When K2WCl2F4 in C2/m is calculated with r²SCAN+U shifted to the HSE06 gap, the principal refractive index at 589 nm (axis inclined 25° to c) is 1.61, the real part of the refractive index for E ∥ b at 589 nm is 1.63 and the refractive index for 589 nm light polarised at an angle of 22° to the a-axis is 1.76.

When AgCd2InS4 in I-42m (-4.5% biaxial strain in the (001) plane, other dimensions held) is calculated with r2SCAN meta-GGA, the lowest ω_opt(Γ) (< 0 if imaginary) is 10.05 1/cm, the mean electronic dielectric constant ε∞ is 6.014 and the static refractive index n(0) averaged over directions is 2.452.